Computed values

antiferroelectric lead zirconate; r²SCANh; unit cell volume (40 atoms): 572.4 Å³
Ag2HgSnS4 (space group No. 121); DFT-r2SCAN; unit cell volume (16 atoms): 395.6 Å³; volume per atom: 24.73 Å³
RbMg3ZnPAs2 (space group No. 25); PBEsol+D3(BJ)+U; unit cell volume (8 atoms): 178.7 Å³; volume per atom: 22.33 Å³
rock-salt LuS (space group Fm-3m); DFT-PBEsol; unit cell volume (8 atoms): 149.8 Å³